formula & symmetry & theory & result \\
\hline
Pt3Al & I4/mmm & PET-OMAD-S (machine-learned potential) & unit-cell volume 117.4 Å³; number of atoms in the cell 8 \\
Ti3NiSi4 & Pm & PET-OMat-S (machine-learned potential) & unit-cell volume 113.8 Å³; number of formula units Z 1; volume per atom 14.22 Å³ \\
cristobalite-type germanium(IV) oxide & P4$_1$2$_1$2, #92 & HSE06 & unit-cell volume (Z = 4) 187.5 Å³ \\
Y$_3$IrCuNiAl$_3$ & P$\bar{6}$2m, #189 & r²SCAN & unit-cell volume (Z = 2) 341.0 Å³; volume per atom 18.94 Å³ \\
MnSc$_4$Zr$_3$N$_8$ & R$\bar{3}$m, #166 & r²SCAN & unit-cell volume (hexagonal axes, 48 atoms) 556.3 Å³ \\
Mg$_2$SnSiO$_6$ & R3, #146 & MACE-MPA-0+D3(BJ) (machine-learned potential) & unit-cell volume (hexagonal axes) 303.2 Å³; number of formula units Z 3 \\
Ag$_2$Hg & P$\bar{6}$m2, #187 & PBE & unit-cell volume 59.38 Å³; number of formula units Z 1 \\
Rb4PbTiO6 & Amm2 & r2SCAN+U & unit-cell volume 456.0 Å³; number of formula units Z 2 \\
Ti$_2$Zr$_3$WC$_3$ & P3m1, #156 & PBEsol & unit-cell volume 132.3 Å³; number of formula units Z 1 \\
CaV$_2$(PO$_4$)$_2$ & C2/c, #15 & r2SCAN+U & unit-cell volume (104 atoms) 1277 Å³ \\
Na$_2$SnO$_2$ (sodium stannite) & Pbca, #61 & r2SCAN+rVV10 & unit-cell volume (40 atoms) 640.0 Å³; volume per atom 16.00 Å³ \\
Hf2CrIr & Fm-3m & r²SCAN & unit-cell volume (Z = 4) 269.8 Å³ \\
Tb$_5$Te$_6$ & C2/m, #12 & r2SCAN+rVV10 & unit-cell volume 688.8 Å³; number of formula units Z 2 \\
La13Ir3O24 & R-3 & HSE06 & unit-cell volume (hexagonal axes) 1913 Å³; number of formula units Z 3 \\
Ir$_2$MgGa & Fm$\bar{3}$m, #225 & HSEsol & unit-cell volume (16 atoms) 219.0 Å³ \\
Mg$_5$HgSTe$_3$Se$_2$ & Cm, #8 & PBEsol & unit-cell volume (Z = 2) 699.6 Å³ \\
BaGaSiH & P3m1 & HSE06 & unit-cell volume 82.76 Å³; number of atoms in the cell 4 \\
K$_3$H$_2$F & P$\bar{3}$m1, #164 & vdW-DF3-opt1 & unit-cell volume 119.6 Å³; number of atoms in the cell 6; volume per atom 19.94 Å³ \\
Nb$_2$Ni & I4/mcm, #140 & r2SCAN+rVV10 & unit-cell volume 185.4 Å³; number of atoms in the cell 12 \\
MnFe5PtCo & Amm2 & PBEsol & unit-cell volume (Z = 2) 189.1 Å³ \\
zircon-type europium(III) vanadate & - & optB88-vdW & unit-cell volume 341.3 Å³; number of atoms in the cell 24; volume per atom 14.22 Å³ \\
FePt2 & Immm & PBEsol & unit-cell volume (6 atoms) 84.27 Å³ \\
SrBi2O6 & P-31m & r2SCAN+rVV10 & unit-cell volume (9 atoms) 142.0 Å³ \\
Pr$_2$H$_2$I$_3$Br & P3m1, #156 & r2SCAN+rVV10 & unit-cell volume 223.0 Å³; number of atoms in the cell 8 \\